{"formula": "Ir4Si3", "sg": "No. 164", "xc": "r²SCAN", "unit cell volume (28 atoms) [Å³]": 397.6}
{"formula": "Sc2NCl2", "sg": "No. 164", "xc": "rev-vdW-DF2", "unit cell volume [Å³]": 85.20, "number of atoms in the cell": 5}
{"formula": "Pd2Br5Cl", "sg": "Amm2", "xc": "r2SCAN+rVV10", "unit cell volume [Å³]": 423.0, "number of atoms in the cell": 16}
{"formula": "GeS2 (germanium(IV) sulfide)", "sg": "No. 43", "xc": "r²SCAN", "conventional cell volume [Å³]": 2000, "number of atoms in the cell": 72}
{"formula": "WTaO4", "sg": "No. 119", "xc": "rev-vdW-DF2", "cell volume V [Å³]": 136.2, "number of atoms in the cell": 12}
{"formula": "NaCa3C4O12", "sg": "No. 155", "xc": "r²SCAN", "unit cell volume (hexagonal axes, Z = 3) [Å³]": 775.8}
{"formula": "Ti8C2N3", "sg": "No. 12", "xc": "PET-OMat-S (machine-learned potential)", "unit cell volume [Å³]": 311.7, "number of formula units Z": 2}
{"formula": "SiGe7", "sg": "No. 115", "xc": "PBEsol", "cell volume [Å³]": 180.5, "number of atoms in the cell": 8}